Simulation summary

SnHgSe2 (P-4m2, tetragonal) was studied in DFT-LDA, where its volume of the unit cell equals 127.8 Å³ and its number of atoms in the cell equals 4.